## In₂PSb (C2/m)
PET-OMat-S (machine-learned potential) results
cell volume: 201.1 Å³
number of formula units Z: 2
volume per atom: 25.14 Å³

## LaCoGaSi (Cmcm)
r2SCAN meta-GGA results
volume of the unit cell: 299.7 Å³
number of formula units Z: 4

## Ba₄Bi₃ (I4̄3d)
r2SCAN meta-GGA results
cell volume (28 atoms): 1214 Å³

## Nb₂OTe₂ (P1̄)
r2SCAN+rVV10 results
conventional cell volume (80 atoms): 1811 Å³